Ag2 Mg4 Rh1 (R-3m, #166)
functional: DFT-r2SCAN
ΔHf: -0.2 eV atom⁻¹

Mo1 Nb1 O6 Ra2 (Fm-3m, #225)
functional: r2SCAN+U
ΔHf: -2.9 eV atom⁻¹

Pt2CrO7 (P-3)
functional: r2SCAN+rVV10
ΔHf: -1.0 eV atom⁻¹

HgZn2Se3 (Cc)
functional: DFT-r2SCAN
ΔHf: -0.6 eV atom⁻¹

Y6InGe2Se3 (C2/m)
functional: r2SCAN+rVV10
ΔHf: -1.5 eV atom⁻¹

SrCaMgGa (F-43m)
functional: DFT (LDA)
ΔHf: -0.2 eV atom⁻¹

In1 Li1 Na4 O4 (Pmmn, #59)
functional: DFT-r2SCAN
ΔHf: -1.6 eV atom⁻¹

Au1 Ba2 Co1 (R3m, #160)
functional: DFT-PBEsol
ΔHf: -0.1 eV atom⁻¹

Ba1 Ce1 Cu1 Te3 (Cmcm, #63)
functional: r2SCAN+rVV10
ΔHf: -1.5 eV atom⁻¹

Ag1 Ba1 Nd1 Se1 Te2 (Cmcm, #63)
functional: r2SCAN+rVV10
ΔHf: -1.6 eV atom⁻¹

Ba1 Bi7 O24 Ti6 (P1, #1)
functional: DFT-r2SCAN
ΔHf: -2.4 eV atom⁻¹

ordered Sr0.5Ca0.5RhGe (P4mm, #99)
functional: vdW-DF2
remark: doubtful: it includes the strain energy of another functional's geometry
ΔHf: -0.6 eV atom⁻¹

C1 Hf2 N3 Zr2 (Cmmm, #65)
functional: r2SCAN+SOC
ΔHf: -1.8 eV atom⁻¹

Mn2FeV3(PO4)6 (P1)
functional: r2SCAN+U
ΔHf: -2.4 eV atom⁻¹

Bi2 Na3 Se6 U1 (C2/m, #12)
functional: r2SCAN+rVV10
ΔHf: -1.1 eV atom⁻¹

Al2 Ni1 Rh1 (P3m1, #156)
functional: rSCAN
ΔHf: -0.3 eV atom⁻¹